Simulation summary

Compound & Space group & Functional & Result \\
\hline
h-NSc & - & PET-OMAD-S (machine-learned potential) & conventional cell volume (Z = 2) 52.55 Å³ \\
GeO2 & Ama2 & DFT (r2SCAN) & conventional cell volume 392.3 Å³; number of formula units Z 8; volume per atom 16.35 Å³ \\